According to DFT (PBEsol), GaBi in P4/nmm has a unit cell volume of 102.6 Å³, a number of atoms in the cell of 4 and a volume per atom of 25.64 Å³.